| Crystal | Symmetry | Theory | Result |
|---|---|---|---|
| MoSTe | R3m, rhombohedral | r²SCAN and r²SCAN+rVV10 | largest Pockels coefficient 7.41 pm/V; largest n3r 159 pm/V; largest n3r over the permittivity along the field 20.1 pm/V |
| In7RhGeO8 | F-43m | r²SCAN | largest Pockels coefficient 5.94 pm/V; largest n3r 104 pm/V; largest n3r over the permittivity along the field 6.28 pm/V; refractive index 2.593 |
| half-Heusler PtSnTi | - | r²SCAN | largest Pockels coefficient 1.57 pm/V; largest n3r 122 pm/V; largest n3r over the permittivity along the field 5.12 pm/V; refractive index 4.268 |
| CaLaMgO6Ta | Pc, monoclinic | r²SCAN | largest Pockels coefficient 3.87 pm/V; largest n3r 32.5 pm/V; largest n3r over the permittivity along the field 1.38 pm/V |
| lithium hydrogen selenite (LiHSeO3) | P2_12_12_1, orthorhombic | r²SCAN | largest Pockels coefficient 0.64 pm/V; largest n3r 2.73 pm/V; largest n3r over the permittivity along the field 0.47 pm/V |